We ran r²SCAN, of the electrons alone, at long wavelengths on tetragonal NaBa₂Nb₃O₁₀ [I4̄m2] and found that its refractive index n is 2.071 and its linear birefringence is 0.241. When monoclinic silicon pyrophosphate [P2₁/c] is calculated with r²SCAN, of the electrons alone, at long wavelengths, the refractive index n is 1.705 and the linear birefringence is 0.018. When orthorhombic Lu₃GaZr₂F₂₀ [Pmn2₁] is calculated with r²SCAN, of the electrons alone, at long wavelengths, the refractive index n is 1.440 and the linear birefringence is 0.031. We ran r²SCAN, of the electrons alone, at long wavelengths on hexagonal La₃CuSnS₇ [P6₃] and found that its refractive index n is 2.606 and its linear birefringence is 0.052. When Cd2Nb2O7 [Ima2] is calculated with r²SCAN, of the electrons alone, at long wavelengths, the refractive index n is 2.359 and the linear birefringence is 0.060. When Hf2(CN2)N2 [P-3m1] is calculated with r²SCAN, of the electrons alone, at long wavelengths, the refractive index n is 2.438 and the linear birefringence is 0.335. When orthorhombic RuSi₂ [Cmce] is calculated with r²SCAN, of the electrons alone, at long wavelengths, the refractive index n is 4.231 and the linear birefringence is 0.131. We ran r²SCAN, of the electrons alone, at long wavelengths on In2(CN2)3 [C2/m] and found that its refractive index n is 1.952 and its linear birefringence is 0.657. When tetragonal Rb₂BaTa₂O₇ [I4/mmm] is calculated with r²SCAN, of the electrons alone, at long wavelengths, the refractive index n is 1.993 and the linear birefringence is 0.129. We ran r²SCAN, of the electrons alone, at long wavelengths on orthorhombic arsenic trifluoride [Pna2₁] and found that its refractive index n is 1.465 and its linear birefringence is 0.018. When rhombohedral CsLuS₂ [R3̄m] is calculated with r²SCAN, of the electrons alone, at long wavelengths, the refractive index n is 2.168 and the linear birefringence is 0.129. We ran r²SCAN, of the electrons alone, at long wavelengths on orthorhombic SrHgTi₂O₆ [Pmc2₁] and found that its refractive index n is 2.439 and its linear birefringence is 0.184. We ran r²SCAN, of the electrons alone, at long wavelengths on hexagonal Sm₃AuSnS₇ [P6₃] and found that its refractive index n is 2.728 and its linear birefringence is 0.045. We ran r²SCAN, of the electrons alone, at long wavelengths on KTaW2O9 [P3m1] and found that its refractive index n is 2.265 and its linear birefringence is 0.105. When monoclinic Sr₂SiSeS₃ [P2₁] is calculated with r²SCAN, of the electrons alone, at long wavelengths, the refractive index n is 2.104 and the linear birefringence is 0.024. We ran r²SCAN, of the electrons alone, at long wavelengths on monoclinic Bi₂HgSe₂Cl₄ [C2/m] and found that its refractive index n is 2.324 and its linear birefringence is 0.430. We ran r²SCAN, of the electrons alone, at long wavelengths on monoclinic NaSbTe₂ [C2/c] and found that its refractive index n is 3.521 and its linear birefringence is 0.803. When NaLiPb2Te3 [R3m] is calculated with r²SCAN, of the electrons alone, at long wavelengths, the refractive index n is 3.192 and the linear birefringence is 0.611. When cubic BiIrTe [P2₁3] is calculated with r²SCAN, of the electrons alone, at long wavelengths, the refractive index n is 4.848 and the linear birefringence is 0.000. When hexagonal NaPbP [P6₃mc] is calculated with r²SCAN, of the electrons alone, at long wavelengths, the refractive index n is 3.210 and the linear birefringence is 0.585. We ran r²SCAN, of the electrons alone, at long wavelengths on CsCdF3 [P63/mmc] and found that its refractive index n is 1.502 and its linear birefringence is 0.030. When orthorhombic lead magnesium niobate [Cmmm] is calculated with r²SCAN, of the electrons alone, at long wavelengths, the refractive index n is 2.550 and the linear birefringence is 0.053. When Pb3MgNb2O9 (perovskite, Pm-3m) is measured, the refractive index is 2.56 (single crystal). We ran r²SCAN, of the electrons alone, at long wavelengths on Rb2Li2ZrTe4 [Ibam] and found that its refractive index n is 2.140 and its linear birefringence is 0.138. When B2TeO6 [P21/c] is calculated with r²SCAN, of the electrons alone, the refractive index n is 1.770 and the linear birefringence is 0.170. We ran r²SCAN, of the electrons alone on monoclinic Li₂PdCl₄ [C2/m] and found that its refractive index n is 1.867. When 2H-copper aluminum oxide [P6₃/mmc] is calculated with r²SCAN, of the electrons alone, the refractive index n is 2.292 and the linear birefringence is 0.359. We ran r²SCAN, of the electrons alone on LiCdInS2 [R3m] and found that its refractive index n is 2.499 and its linear birefringence is 0.024.